Computed values

Compound	Space group	Method	Result
orthorhombic TiNbAs	Pmmn	DFT-r2SCAN	mean Ti Bader volume 11.7 Å3; mean Nb Bader volume 15.7 Å3; mean As Bader volume 22.9 Å3
orthorhombic CaTi2O(PO4)2	Pnma	r2SCAN+U	mean Ca Bader volume 12.6 Å3; mean Ti Bader volume 8.5 Å3; mean P Bader volume 2.7 Å3; mean O Bader volume 15.3 Å3